Simulation summary

NbFeGa (space group Imma) was studied in DFT (r2SCAN), where its log moment slope with log volume equals 1.60 and its hydrostatic bulk modulus equals 164 GPa. Within DFT (r2SCAN), Co₃Ni₄ (space group I4/mmm) is found to have a log moment slope with log volume of 0.42 and a hydrostatic bulk modulus of 222 GPa. Within DFT (r2SCAN), Sc₃SbP (space group Pmmn) is found to have a log moment slope with log volume of 0.93 and a hydrostatic bulk modulus of 83.4 GPa. Within r2SCAN+rVV10, Ca2LaN (space group P4/nmm) is found to have a log moment slope with log volume of 0.91 and a hydrostatic bulk modulus of 36.0 GPa. Ba₉In₃N₂ (space group P3̄m1) was studied in DFT (r2SCAN), where its log moment slope with log volume equals 1.27 and its hydrostatic bulk modulus equals 21.2 GPa. Within r2SCAN+U, NiMn(PO₄)₂ (space group R3) is found to have a log moment slope with log volume of 0.32 and a hydrostatic bulk modulus of 133 GPa. MnPd₂Cu (space group Fm3̄m) was studied in DFT (r2SCAN), where its log moment slope with log volume equals 0.17 and its hydrostatic bulk modulus equals 155 GPa. MnRh₆Ga₅ (space group Cmmm) was studied in DFT (r2SCAN), where its log moment slope with log volume equals 0.19 and its hydrostatic bulk modulus equals 208 GPa. Zr₆Fe₁₆Si₇ (space group I4/mmm) was studied in DFT (r2SCAN), where its log moment slope with log volume equals 1.41 and its hydrostatic bulk modulus equals 138 GPa. Hf₂Ta₅Fe₆ (space group R3̄m) was studied in DFT (r2SCAN), where its log moment slope with log volume equals 1.97 and its hydrostatic bulk modulus equals 172 GPa. La₆Mg₂Ag (space group C2/m) was studied in DFT (r2SCAN), where its log moment slope with log volume equals 6.23 and its hydrostatic bulk modulus equals 27.0 GPa. Within r2SCAN+rVV10, Ca₅Sb₂ (space group C2/c) is found to have a log moment slope with log volume of 0.00 and a hydrostatic bulk modulus of 28.7 GPa. La₂In₂Si (space group Cmcm) was studied in DFT (r2SCAN), where its log moment slope with log volume equals -0.53 and its hydrostatic bulk modulus equals 62.8 GPa. Mg2TiGa (space group P4/mmm) was studied in DFT (r2SCAN), where its log moment slope with log volume equals 1.02 and its hydrostatic bulk modulus equals 70.4 GPa. SrLaY₂Co (space group P4/mmm) was studied in DFT (r2SCAN), where its log moment slope with log volume equals 3.85 and its hydrostatic bulk modulus equals 35.2 GPa. Within DFT (r2SCAN), RbGd(SO₄)₂·H₂O (space group P2₁/c) is found to have a log moment slope with log volume of 0.00 and a hydrostatic bulk modulus of 37.0 GPa. Within DFT (r2SCAN), Zr₂CuAl₃ (space group R3̄m) is found to have a log moment slope with log volume of 0.91 and a hydrostatic bulk modulus of 124 GPa. Within r2SCAN+rVV10, HfVTe₄ (space group P2/m) is found to have a log moment slope with log volume of 0.28 and a hydrostatic bulk modulus of 30.0 GPa. Sr₂NiRh₃ (space group R3̄m) was studied in DFT (r2SCAN), where its log moment slope with log volume equals 11.0 and its hydrostatic bulk modulus equals 105 GPa. Within DFT (r2SCAN), La₄CoCu₃ (space group Pmm2) is found to have a log moment slope with log volume of 1.95 and a hydrostatic bulk modulus of 47.6 GPa. La₂Y₂Ge₂N (space group I4/mmm) was studied in DFT (r2SCAN), where its log moment slope with log volume equals 1.66 and its hydrostatic bulk modulus equals 78.6 GPa. Ca₃ScNi₈ (space group R3m) was studied in DFT (r2SCAN), where its log moment slope with log volume equals 4.92 and its hydrostatic bulk modulus equals 111 GPa. Within DFT (r2SCAN), Fe2Ni9Zn (space group P4/mmm) is found to have a log moment slope with log volume of 0.46 and a hydrostatic bulk modulus of 206 GPa. Within DFT (r2SCAN), CuFeSe₄ (space group P2/m) is found to have a log moment slope with log volume of 0.89 and a hydrostatic bulk modulus of 66.5 GPa. Mn₂ScO₆ (space group P3̄1m) was studied in r2SCAN+U, where its log moment slope with log volume equals 0.77 and its hydrostatic bulk modulus equals 180 GPa. Within DFT (r2SCAN), Ti₄CrRu₃ (space group P4/mmm) is found to have a log moment slope with log volume of 2.86 and a hydrostatic bulk modulus of 194 GPa. CrMnP2 (space group Pmn21) was studied in DFT (r2SCAN), where its log moment slope with log volume equals 1.34 and its hydrostatic bulk modulus equals 70.5 GPa. Within DFT (r2SCAN), Fe₂RuIr₆ (space group P1̄) is found to have a log moment slope with log volume of 0.98 and a hydrostatic bulk modulus of 304 GPa. Within DFT (r2SCAN), Hf₂NbMn₈Al (space group P3m1) is found to have a log moment slope with log volume of 1.80 and a hydrostatic bulk modulus of 87.1 GPa. Ti₃Mo₂Co (space group P4/mmm) was studied in DFT (r2SCAN), where its log moment slope with log volume equals 3.33 and its hydrostatic bulk modulus equals 170 GPa. CaFe2SiC (space group Cmcm) was studied in DFT (r2SCAN), where its log moment slope with log volume equals 2.40 and its hydrostatic bulk modulus equals 116 GPa. Within DFT (r2SCAN), La₂FeAl (space group Cm) is found to have a log moment slope with log volume of 0.95 and a hydrostatic bulk modulus of 25.1 GPa.